Simulation summary

NiHfO<sub>3</sub> (space group R3c) by DFT (r2SCAN) -> total spin moment per formula unit 0.00 μB
MnRuCoAl (space group F-43m) by hybrid DFT (HSE06) (remark: other calculations of this phase find no net moment) -> magnetic moment 5.72 μB per formula unit
Li<sub>4</sub>Sc<sub>5</sub>Po<sub>6</sub>Te<sub>4</sub> (space group C2/m) by r2SCAN+rVV10 -> net moment 0.00 μB/formula unit
RhCo<sub>3</sub>Ni<sub>2</sub>Al<sub>6</sub> (space group I4/mmm) by hybrid DFT (HSE06) (remark: another spin order may be lower) -> net magnetic moment 3.99 μB per formula unit